Q: What does DFT (r2SCAN) give for CaIrGa$_6$ (P4/mmm)?
A: The 450 nm reflectance is 52 %, the 550 nm reflectance is 52 %, the 633 nm reflectance is 57 % and the 650 nm reflectance is 59 %.

Q: What does DFT (r2SCAN) give for CaAu$_5$Ge$_2$ (Immm)?
A: The 450 nm reflectance is 48 %, the 550 nm reflectance is 60 %, the 633 nm reflectance is 62 % and the 650 nm reflectance is 61 %.

Q: What does DFT (r2SCAN) give for ScPt$_3$ (P6$_3$/mmc)?
A: The 450 nm reflectance is 61 %, the 550 nm reflectance is 54 %, the 633 nm reflectance is 50 % and the 650 nm reflectance is 49 %.

Q: What does DFT (r2SCAN) give for MgPd9In2 (P4/mmm)?
A: The 450 nm reflectance is 61 %, the 550 nm reflectance is 65 %, the 633 nm reflectance is 64 % and the 650 nm reflectance is 63 %.

Task: estimate the DFT (r2SCAN) result for La2PdPt3Sn2 (P3m1).
Answer: 450 nm reflectance 38 %, 550 nm reflectance 35 %, 633 nm reflectance 43 % and 650 nm reflectance 46 %

Q: What does DFT (r2SCAN) give for VMn$_2$Zn (P4/mmm)?
A: The 450 nm reflectance is 54 %, the 550 nm reflectance is 51 %, the 633 nm reflectance is 49 % and the 650 nm reflectance is 49 %.

Task: estimate the DFT (r2SCAN) result for FeNiZn2 (P4/mmm).
Answer: 450 nm reflectance 49 %, 550 nm reflectance 53 %, 633 nm reflectance 53 % and 650 nm reflectance 53 %

Q: What does DFT (r2SCAN) give for Zr$_2$CrPt (P4/mmm)?
A: The 450 nm reflectance is 53 %, the 550 nm reflectance is 57 %, the 633 nm reflectance is 56 % and the 650 nm reflectance is 57 %.

Task: estimate the DFT (r2SCAN) result for Ba$_2$Ir$_3$PtSb$_4$ (P-4m2).
Answer: 450 nm reflectance 36 %, 550 nm reflectance 42 %, 633 nm reflectance 46 % and 650 nm reflectance 49 %

Task: estimate the r²SCAN+rVV10 result for Ba3Mg2P4 (C2/m).
Answer: 450 nm reflectance 35 %, 550 nm reflectance 33 %, 633 nm reflectance 31 % and 650 nm reflectance 31 %

Q: What does DFT (r2SCAN) give for Hf$_4$PtAg (P4/mmm)?
A: The 450 nm reflectance is 48 %, the 550 nm reflectance is 57 %, the 633 nm reflectance is 50 % and the 650 nm reflectance is 49 %.

Q: What does DFT (r2SCAN) give for MnZn6 (Fm-3m)?
A: The 450 nm reflectance is 64 %, the 550 nm reflectance is 65 %, the 633 nm reflectance is 65 % and the 650 nm reflectance is 66 %.

Task: estimate the DFT (r2SCAN) result for MnRhSi (P-62m).
Answer: 450 nm reflectance 49 %, 550 nm reflectance 45 %, 633 nm reflectance 49 % and 650 nm reflectance 50 %

Q: What does DFT (r2SCAN) give for BaPt$_2$As$_2$ (P2$_1$/m)?
A: The 450 nm reflectance is 32 %, the 550 nm reflectance is 42 %, the 633 nm reflectance is 49 % and the 650 nm reflectance is 51 %.

Q: What does DFT (r2SCAN) give for La2Rh3CuSi4 (P-4m2)?
A: The 450 nm reflectance is 38 %, the 550 nm reflectance is 46 %, the 633 nm reflectance is 55 % and the 650 nm reflectance is 55 %.

Q: What does DFT (r2SCAN) give for CaPdSn4 (P21/m)?
A: The 450 nm reflectance is 66 %, the 550 nm reflectance is 69 %, the 633 nm reflectance is 71 % and the 650 nm reflectance is 72 %.

Task: estimate the DFT (r2SCAN) result for Li$_6$Tl$_3$In (P2$_1$/m).
Answer: 450 nm reflectance 84 %, 550 nm reflectance 83 %, 633 nm reflectance 81 % and 650 nm reflectance 81 %

Q: What does DFT (r2SCAN) give for Ca$_6$CuZn$_5$ (Cmmm)?
A: The 450 nm reflectance is 50 %, the 550 nm reflectance is 46 %, the 633 nm reflectance is 49 % and the 650 nm reflectance is 57 %.

Q: What does DFT (r2SCAN) give for PdAuBi (Cmcm)?
A: The 450 nm reflectance is 63 %, the 550 nm reflectance is 66 %, the 633 nm reflectance is 66 % and the 650 nm reflectance is 65 %.

Q: What does DFT (r2SCAN) give for Nb$_2$Co (I4/mcm)?
A: The 450 nm reflectance is 59 %, the 550 nm reflectance is 61 %, the 633 nm reflectance is 65 % and the 650 nm reflectance is 65 %.

Task: estimate the DFT (r2SCAN) result for Mg$_2$Rh$_3$Zn (Cmmm).
Answer: 450 nm reflectance 50 %, 550 nm reflectance 50 %, 633 nm reflectance 53 % and 650 nm reflectance 55 %

Q: What does DFT (r2SCAN) give for Hf4RhPd (Cmmm)?
A: The 450 nm reflectance is 52 %, the 550 nm reflectance is 55 %, the 633 nm reflectance is 59 % and the 650 nm reflectance is 58 %.

Q: What does DFT (r2SCAN) give for LaCu2SnSb (P4/nmm)?
A: The 450 nm reflectance is 51 %, the 550 nm reflectance is 53 %, the 633 nm reflectance is 52 % and the 650 nm reflectance is 52 %.

Q: What does DFT (r2SCAN) give for AgAu$_5$Zn$_8$ (I-4)?
A: The 450 nm reflectance is 77 %, the 550 nm reflectance is 75 %, the 633 nm reflectance is 74 % and the 650 nm reflectance is 75 %.

Task: estimate the DFT (r2SCAN) result for La3Ga4Ge4 (Immm).
Answer: 450 nm reflectance 51 %, 550 nm reflectance 56 %, 633 nm reflectance 60 % and 650 nm reflectance 61 %

Q: What does DFT (r2SCAN) give for Ca$_2$YNi$_6$Zn$_9$ (P6/mmm)?
A: The 450 nm reflectance is 51 %, the 550 nm reflectance is 55 %, the 633 nm reflectance is 59 % and the 650 nm reflectance is 60 %.

Task: estimate the DFT (r2SCAN) result for Ta$_5$Ge$_3$ (I4/mcm).
Answer: 450 nm reflectance 50 %, 550 nm reflectance 52 %, 633 nm reflectance 55 % and 650 nm reflectance 55 %

Task: estimate the DFT (r2SCAN) result for LaNi$_5$Sn$_2$ (Immm).
Answer: 450 nm reflectance 45 %, 550 nm reflectance 49 %, 633 nm reflectance 55 % and 650 nm reflectance 57 %

Task: estimate the DFT (r2SCAN) result for CaNi2Al2 (P4/nmm).
Answer: 450 nm reflectance 56 %, 550 nm reflectance 65 %, 633 nm reflectance 65 % and 650 nm reflectance 64 %

Task: estimate the DFT (r2SCAN) result for Zr5Pd (P4/mmm).
Answer: 450 nm reflectance 54 %, 550 nm reflectance 59 %, 633 nm reflectance 62 % and 650 nm reflectance 63 %

Q: What does DFT (r2SCAN) give for Mg6Pd5Sn (Immm)?
A: The 450 nm reflectance is 59 %, the 550 nm reflectance is 67 %, the 633 nm reflectance is 71 % and the 650 nm reflectance is 71 %.

Q: What does DFT (r2SCAN) give for Ti$_2$Co$_6$C (Fm-3m)?
A: The 450 nm reflectance is 68 %, the 550 nm reflectance is 65 %, the 633 nm reflectance is 63 % and the 650 nm reflectance is 62 %.